Computed values

CaSc3O5(132) slab (Cmcm) | DFT (r2SCAN) | surface formation energy: 1.23 J m-2
TaV2Co5 (I4/mmm) | DFT (r2SCAN) | calculated electronic band gap E_g with SOC included: 0.00 eV
MgPt5P (P4/mmm) | DFT (r2SCAN) | formation energy from the elements: -0.64 eV/atom
La3Ti3O8Se2 (P21/m) | r²SCAN+U | conduction-band effective mass along b: 1.5 m_0 | electron effective mass at 20° from the normal to the ab plane: 4.8 m_0 | m_e* (20° from [100]): 7.2 m_0